crystal; space group; functional; net moment with spins free to turn [μB per formula unit]
Mn3Fe; Pmmm; r2SCAN, by a search for non-collinear orders; 5.58